formula & method & remark & result \\
\hline
Im$\bar{3}$m Fe(111) on top of Cmcm ScSi(010) & r²SCAN+rVV10 & - & interfacial work of separation 3.13 J/m2; shortest interatomic distance across the interface 2.36 angstrom; contact potential 1.22 eV \\
Fm$\bar{3}$m Au(100) on top of Pnma PbBr$_{2}$(100), fit 3 & r²SCAN+rVV10 & this method failed a lab check: work of separation & interfacial work of separation 0.494 J/m2 \\
Pm$\bar{3}$n W(110) on top of Pm$\bar{3}$m Ca$_{3}$SnO(110) & r²SCAN+rVV10 & this method failed a lab check: work of separation & interfacial work of separation 2.36 J/m2 \\
P6/mmm YCo$_{5}$(11$\bar{2}$1) on top of P2$_{1}$3 CoSi(100) & r²SCAN+rVV10 & - & interfacial work of separation 4.22 J/m2; shortest interatomic distance across the interface 2.23 angstrom; contact potential -0.589 eV \\
P63/mmc Ru(10-10) on Cmce CoGe2(201) & r²SCAN+rVV10 & - & interfacial work of separation 3.81 J/m2; shortest interatomic distance across the interface 2.30 angstrom; contact potential 0.04 eV \\
R$\bar{3}$m SrSn$_{2}$As$_{2}$(0001) on top of Pm$\bar{3}$m YB$_{6}$(111) & r²SCAN+rVV10 & - & interfacial work of separation 0.599 J/m2; shortest interatomic distance across the interface 2.34 angstrom; contact potential -0.325 eV \\
Sr(001) in contact with Ta$_{2}$C(0001) & r²SCAN+rVV10 & - & interfacial work of separation 1.82 J/m2; work of adhesion (capped at twice the metal surface energy) 0.84 J/m2; equilibrium contact angle 0 deg; interface spacing 2.97 angstrom \\
Pnma MoO$_{3}$(100) on top of Cmcm BaZnOS(010) & r²SCAN+rVV10 & - & interfacial work of separation 0.414 J/m2; shortest interatomic distance across the interface 2.83 angstrom; interface dipole (ID) 0.550 eV \\
Fm$\bar{3}$m Al(110) on top of C2/m MgV$_{2}$O$_{6}$(001) & r²SCAN+rVV10 & this method failed a lab check: work of separation & interfacial work of separation 1.32 J/m2 \\
Fd$\bar{3}$m YIr$_{2}$(111) on top of Fm$\bar{3}$m Au(111) & r²SCAN+rVV10 & - & interfacial work of separation 3.12 J/m2; shortest interatomic distance across the interface 2.66 angstrom \\
P$\bar{6}$m2 TaN(11$\bar{2}$0) on top of Pbcn W$_{2}$C(010) & r²SCAN+rVV10 & - & interfacial work of separation 4.89 J/m2; shortest interatomic distance across the interface 2.03 angstrom; contact potential 0.15 eV \\
F$\bar{4}$3m InP(110) on top of R3m BaTiO$_{3}$(11$\bar{2}$0) & r²SCAN+rVV10 & - & interfacial work of separation 1.12 J/m2; shortest interatomic distance across the interface 2.22 angstrom; interface dipole (ID) 1.63 eV \\
P6$_{3}$/mmc InSe(0001) on top of Immm CsO(011) & r²SCAN+rVV10 & - & interfacial work of separation 0.27 J/m2; shortest interatomic distance across the interface 3.61 angstrom; interface dipole (ID) 2.45 eV \\
P42/nmc ZrO2(101) on R-3m GaGeTe(0001) & r²SCAN+rVV10 & - & interfacial work of separation 0.333 J/m2; shortest interatomic distance across the interface 3.27 angstrom; interface dipole (ID) 0.628 eV \\
I4/mcm Hf2Si(101) on Fm-3m Cu(100), fit 3 & r²SCAN+rVV10 & - & interfacial work of separation 3.42 J/m2; shortest interatomic distance across the interface 2.30 angstrom; contact potential -1.12 eV \\
Fm$\bar{3}$m ThGe(100) on top of I4/mcm CuAl$_{2}$(211) & r²SCAN+rVV10 & - & interfacial work of separation 2.07 J/m2; shortest interatomic distance across the interface 2.34 angstrom; contact potential -0.379 eV \\